Calculated properties

Crystal	Space group	Theory	Remark	Result
tetragonal InAl$_5$	P4/mmm	GAM	-	conventional cell volume (6 atoms) 101.6 Å³; volume per atom 16.93 Å³
monoclinic Hf$_2$W$_2$NbN$_5$	Cm	LDA	-	unit cell volume 210.2 Å³; number of atoms in the cell 20; volume per atom 10.51 Å³
triclinic Zn$_3$CdSn$_4$As$_6$Sb$_2$	P1	PBEsol	-	volume of the conventional unit cell 436.0 Å³; number of atoms in the cell 16
monoclinic V$_4$RuRh$_2$Pt	Pm	r2SCAN	-	conventional cell volume (8 atoms) 108.9 Å³
hexagonal HfLu	P-6m2	LAK	-	unit cell volume (2 atoms) 52.59 Å³
orthorhombic LaTaN$_2$O	Pmc2$_1$	r²SCAN+D3(BJ)	-	unit cell volume 132.0 Å³; number of formula units Z 2
CuPt-type In$_{0.5}$Ga$_{0.5}$As	-	PET-OMat-S+D3(BJ) (machine-learned potential)	-	cell volume (hexagonal axes) 309.4 Å³; number of atoms in the cell 12; volume per atom 25.78 Å³
orthorhombic AgSn$_2$Bi	Cmcm	r2SCAN	-	volume of the unit cell (Z = 4) 415.6 Å³
monoclinic La$_5$YIr$_3$	Cm	r2SCAN	-	unit cell volume (18 atoms) 574.4 Å³; volume per atom 31.91 Å³
monoclinic trititanium pentoxide (Ti$_3$O$_5$)	C2/m	r²SCAN+rVV10	-	cell volume (Z = 4) 344.0 Å³
tetragonal lithium zinc bromide (Li$_2$ZnBr$_4$)	P-42m	PBEsol	-	volume of the unit cell (Z = 1) 186.3 Å³
Sr2FeO3	Immm	HSE06	doubtful	unit-cell volume (12 atoms) 180.0 Å³
InNbPt2	P4/mmm	PET-OMAD-S (machine-learned potential)	-	unit cell volume (4 atoms) 66.66 Å³; volume per atom 16.66 Å³
triclinic LiMgSc$_2$Pt$_2$	P-1	vdW-DF3-opt2	-	unit cell volume 105.6 Å³; number of atoms in the cell 6
monoclinic Rb$_2$PbBr$_4$	C2/m	PBEsol	doubtful: it relaxed to a cell whose proportions differ from the given one's by over 8%	volume of the conventional unit cell (Z = 2) 506.1 Å³
cubic MgLa$_3$O	Pm-3m	MACE-MPA-0 (machine-learned potential)	-	unit-cell volume 132.5 Å³; number of formula units Z 1; volume per atom 26.50 Å³
orthorhombic BaSrSn	Pnma	HSE06	-	volume of the conventional unit cell (Z = 4) 499.8 Å³
DyS	Fm-3m	PET-OMat-S (machine-learned potential)	not the ground state	cell volume V 168.0 Å³; number of atoms in the cell 8
monoclinic Ta$_{10}$PdPt	C2/m	r2SCAN	-	conventional cell volume (24 atoms) 417.1 Å³
orthorhombic MnPd$_2$	Immm	PBEsol	not the ground state	conventional cell volume 86.41 Å³; number of atoms in the cell 6
tetragonal potassium tetrafluoroscandate (KScF$_4$)	I-4m2	PET-MAD-S 1.6 (machine-learned potential)	-	volume of the conventional unit cell (Z = 2) 193.7 Å³; volume per atom 16.14 Å³
orthorhombic Zr$_3$CON	Imm2	PBE	-	cell volume V (Z = 2) 150.1 Å³
CuF2	Cmce	vdW-DF2	-	cell volume V 151.4 Å³; number of atoms in the cell 12; volume per atom 12.61 Å³
tetragonal BaFe$_2$P$_2$	I4/mmm	PBEsol	-	volume of the unit cell 174.1 Å³; number of formula units Z 2
orthorhombic Tl$_3$AgH$_4$	Imm2	PET-MAD-S 1.6 (machine-learned potential)	doubtful: it relaxed to a cell whose proportions differ from the given one's by over 8%	conventional cell volume 272.7 Å³; number of formula units Z 2; volume per atom 17.04 Å³
hexagonal Mn$_2$Si	P6$_3$/mmc	r2SCAN	-	unit cell volume 75.78 Å³; number of atoms in the cell 6; volume per atom 12.63 Å³
defect chalcopyrite zinc indium telluride	-	PET-OMAD-S (machine-learned potential)	-	unit cell volume 457.2 Å³; number of atoms in the cell 14
Al2PSb	R3m	MACE-MPA-0 (machine-learned potential)	-	unit cell volume (hexagonal axes, 12 atoms) 296.6 Å³; volume per atom 24.72 Å³
cubic Ga$_4$P$_3$N	P-43m	PET-OMat-S (machine-learned potential)	-	unit cell volume (Z = 1) 146.5 Å³; volume per atom 18.31 Å³
cubic barium metatantalate (BaTa$_2$O$_6$)	Fm-3m	HSE06	-	unit cell volume 4049 Å³; number of atoms in the cell 288; volume per atom 14.06 Å³
Nb3WMo6	Amm2	PET-OMat-S (machine-learned potential)	-	unit-cell volume (20 atoms) 330.0 Å³; volume per atom 16.50 Å³
L10 FePd	P4/mmm	PBEsol	-	unit cell volume 26.49 Å³; number of formula units Z 1